Simulation summary

r2SCAN predicts that Ga2PBi (P-4m2) has a unit cell volume of 102.4 Å³, a number of atoms in the cell of 4 and a volume per atom of 25.60 Å³.

LDA predicts that SnGe2Si3C6 (P-62m) has a unit cell volume of 178.9 Å³ and a number of atoms in the cell of 12.

PBEsol gives Cd4Zn3S7 (R3m) a unit cell volume (hexagonal axes) of 934.9 Å³ and a number of atoms in the cell of 42.

r2SCAN gives Zr2GaN (P6_3/mmc) a unit cell volume (Z = 2) of 128.9 Å³.

r2SCAN predicts that Cs2Al2Se3S (Pm) has a unit cell volume of 301.1 Å³, a number of formula units Z of 1 and a volume per atom of 37.63 Å³.

SevenNet-0 (machine-learned potential) predicts that Ni3AgCu2Au2 (R3m) has a unit cell volume (hexagonal axes, 24 atoms) of 330.9 Å³.

r2SCAN predicts that EuMg2Au (Cmcm) has a unit cell volume of 394.8 Å³ and a number of atoms in the cell of 16.

SevenNet-0 (machine-learned potential) gives Fe2Rh2N (P4/mmm) a unit cell volume (5 atoms) of 59.82 Å³.

BEEF-vdW predicts that AgIn2 (Fm-3m) has a unit cell volume (12 atoms) of 320.4 Å³.

r2SCAN gives Ca3SiN3 (R-3) a unit cell volume (hexagonal axes) of 644.7 Å³, a number of formula units Z of 6 and a volume per atom of 15.35 Å³.

PBE predicts that B1 burnt lime has a unit cell volume (8 atoms) of 113.3 Å³.

PBE gives open-framework elemental silicon (Si24) a unit cell volume (24 atoms) of 527.5 Å³.

r2SCAN predicts that Ir3O7 (P2_1/c) has a unit cell volume of 430.4 Å³ and a number of atoms in the cell of 40.

r2SCAN predicts that Zr5VRu4 (P4/mmm) (remark: not the ground state; doubtful) has a unit cell volume (Z = 1) of 174.8 Å³ and a volume per atom of 17.48 Å³.

r2SCAN+D4 predicts that Mo2TeO8 (P-3m1) has a unit cell volume (11 atoms) of 176.0 Å³ and a volume per atom of 16.00 Å³.

r2SCAN predicts that K4Pd2S5O (Cm) has a unit cell volume of 520.8 Å³ and a number of formula units Z of 2.

PET-OMAD-S (machine-learned potential) gives Nb10PdPt (C2/m) a unit cell volume of 408.3 Å³, a number of formula units Z of 2 and a volume per atom of 17.01 Å³.

CHGNet 0.3.0 (machine-learned potential) gives Fe3CoB2 (Fmm2) a unit cell volume of 214.3 Å³ and a number of atoms in the cell of 24.

r2SCAN+SOC gives Au6In (C2/m) a unit cell volume of 249.8 Å³ and a number of atoms in the cell of 14.

HSE06 gives Ru3PtZn (C2/c) a unit cell volume of 273.4 Å³, a number of formula units Z of 4 and a volume per atom of 13.67 Å³.

TM gives BaAu3Ge (I4mm) (remark: doubtful: the cell isn't fully relaxed) a unit cell volume (10 atoms) of 227.5 Å³.

MACE-MPA-0 (machine-learned potential) predicts that Pu2O2S (P-3m1) has a unit cell volume of 86.75 Å³ and a number of formula units Z of 1.

optPBE-vdW gives KCO2H (Cmcm) a unit cell volume (20 atoms) of 281.2 Å³.

BEEF-vdW gives CaScLi2Ga2 (P-3m1) a unit cell volume (Z = 1) of 126.2 Å³.

r2SCAN gives AuIrO4 (P2_1/c) a unit cell volume (Z = 2) of 132.4 Å³.

PBEsol gives ordered Ba0.375Sr0.625S (Amm2) a unit cell volume (32 atoms) of 909.5 Å³ and a volume per atom of 28.42 Å³.

r2SCAN predicts that Sr2Mg12Sn7 (I4/mmm) has a unit cell volume (Z = 2) of 1131 Å³ and a volume per atom of 26.94 Å³.

r2SCAN+rVV10 gives Y3BiSe6 (Pm) a unit cell volume of 502.4 Å³ and a number of formula units Z of 2.

r2SCAN gives CaYIrGe2 (C2/m) a unit cell volume (20 atoms) of 422.8 Å³.

r2SCAN+rVV10 gives Cu2ZrTe3 (C2/m) a unit cell volume of 596.2 Å³ and a number of formula units Z of 4.

r2SCAN gives KNa2LaPd6B2 (R-3m) a unit cell volume (hexagonal axes) of 1622 Å³ and a number of formula units Z of 6.

r2SCAN predicts that Pt2NiSi (I4/mcm) has a unit cell volume (16 atoms) of 214.6 Å³ and a volume per atom of 13.41 Å³.